Within r2SCAN+U, WO₂ (space group C2/c, no. 15) is found to have a unit-cell volume of 157.4 Å³ and a number of atoms in the cell of 12.
TlSbBr₆ (space group C2/c, no. 15) was studied in r2SCAN+rVV10, where its unit-cell volume equals 1069 Å³, its number of atoms in the cell equals 32 and its volume per atom equals 33.42 Å³.
Be₂SnSiP₄ (space group I4̄, no. 82) was studied in PET-OMAD-S (machine-learned potential), where its unit-cell volume equals 287.4 Å³, its number of formula units Z equals 2 and its volume per atom equals 17.96 Å³.
Within r2SCAN, Sc (space group P6/mmm, no. 191) is found to have a unit-cell volume (3 atoms) of 73.94 Å³ and a volume per atom of 24.65 Å³.
MoSI (space group P2₁/m, no. 11) was studied in r2SCAN, where its unit-cell volume (6 atoms) equals 163.3 Å³ and its volume per atom equals 27.22 Å³.
Within r2SCAN, DyNbRh₆ (space group Fm3̄m, no. 225) is found to have a unit-cell volume of 485.4 Å³, a number of atoms in the cell of 32 and a volume per atom of 15.17 Å³.
Within PBEsol, TaWIrNi₅ (space group Amm2, no. 38) is found to have a unit-cell volume of 196.0 Å³ and a number of formula units Z of 2.
Within PBE, InAgSi2O6 (space group I-42m) is found to have a unit-cell volume of 189.5 Å³ and a number of formula units Z of 2.
NaAgF₄ (space group I4/mcm, no. 140) was studied in PBEsol, where its unit-cell volume (24 atoms) equals 324.0 Å³.
TiWP₂ (space group Imm2, no. 44) was studied in r2SCAN, where its unit-cell volume equals 117.7 Å³, its number of atoms in the cell equals 8 and its volume per atom equals 14.71 Å³.
Within SevenNet-l3i5+D3(BJ) (machine-learned potential), Ga₅Al₃Te₃Se₅ (space group P3m1, no. 156) is found to have a unit-cell volume of 435.3 Å³ and a number of formula units Z of 1.
Within r2SCAN, In2PAs (space group P-4m2) is found to have a unit-cell volume of 108.3 Å³ and a number of formula units Z of 1.
Within PET-OMAD-S+D3(BJ) (machine-learned potential), Bi₂Sb₂STe₅ (space group P2/m, no. 10) is found to have a unit-cell volume of 291.2 Å³, a number of formula units Z of 1 and a volume per atom of 29.12 Å³.
Within rev-vdW-DF2, NaAgCl₂ (space group P4/mmm, no. 123) is found to have a unit-cell volume of 86.55 Å³, a number of atoms in the cell of 4 and a volume per atom of 21.64 Å³.
body-centered cubic Rb was studied in PBEsol+D3(BJ), where its unit-cell volume equals 158.4 Å³ and its number of atoms in the cell equals 2.
CdZnO2 (space group P3m1) was studied in PBEsol, where its unit-cell volume equals 223.1 Å³ and its number of formula units Z equals 4.
Within SevenNet-l3i5 (machine-learned potential), CSi3O8 (space group C2/m) (remark: doubtful: it relaxed to a cell whose proportions differ from the given one's by over 8%) is found to have a unit-cell volume of 183.0 Å³ and a number of formula units Z of 2.
Within SevenNet-0 (machine-learned potential), LaCdPO (space group R3̄m, no. 166) is found to have a unit-cell volume (hexagonal axes) of 494.1 Å³ and a number of atoms in the cell of 24.
Within PBEsol, Ta₄C₂N (space group R3̄m, no. 166) is found to have a unit-cell volume (hexagonal axes, 21 atoms) of 252.6 Å³ and a volume per atom of 12.03 Å³.
Within r2SCAN, Rh(NO₂)₃ (space group P6₃, no. 173) is found to have a unit-cell volume of 287.0 Å³, a number of formula units Z of 2 and a volume per atom of 14.35 Å³.
Within PBE, rock-salt TiN (space group Fm-3m) is found to have a unit-cell volume of 76.64 Å³ and a number of formula units Z of 4.
AuAgSn₄ (space group Fd3̄m, no. 227) was studied in PBEsol, where its unit-cell volume (Z = 16) equals 2380 Å³ and its volume per atom equals 24.79 Å³.
W2SSe2Te (space group P3m1) was studied in optB86b-vdW, where its unit-cell volume equals 126.1 Å³ and its number of formula units Z equals 1.
Within PET-OMat-S (machine-learned potential), HfPtPdZn (space group I4̄m2, no. 119) is found to have a unit-cell volume (8 atoms) of 129.4 Å³ and a volume per atom of 16.18 Å³.
Hf₃Ru₃GeAs₂ (space group P6̄2m, no. 189) was studied in r2SCAN, where its unit-cell volume equals 144.9 Å³, its number of atoms in the cell equals 9 and its volume per atom equals 16.10 Å³.
Within r2SCAN, Nb₆Si₇As₅ (space group P4mm, no. 99) is found to have a unit-cell volume of 289.6 Å³ and a number of atoms in the cell of 18.
fluorite-type SnO₂ was studied in r2SCAN (remark: doubtful), where its unit-cell volume equals 130.9 Å³ and its number of atoms in the cell equals 12.
B₂BrI₅ (space group Pm, no. 6) was studied in PBEsol+D3(BJ), where its unit-cell volume equals 262.7 Å³ and its number of atoms in the cell equals 8.
Within r2SCAN+U+rVV10, Tl₂FeCl₂F₂ (space group C2/m, no. 12) is found to have a unit-cell volume of 301.4 Å³ and a number of atoms in the cell of 14.
ScInN₂ (space group R3̄m, no. 166) was studied in PET-MAD-S 1.6+D3(BJ) (machine-learned potential), where its unit-cell volume (hexagonal axes) equals 141.2 Å³, its number of formula units Z equals 3 and its volume per atom equals 11.77 Å³.
LiCdCl3 (space group Pnma) was studied in r2SCAN+rVV10, where its unit-cell volume equals 458.4 Å³ and its number of formula units Z equals 4.
LaMnAlO₄ (space group P4/nmm, no. 129) was studied in r2SCAN+U, where its unit-cell volume (Z = 2) equals 168.0 Å³.